Calculated properties

Q: What does DFT (r2SCAN) give for La2Ag3Sn6 (space group Cmcm)?
A: The DOS at EF with SOC is 0.38 per eV per atom.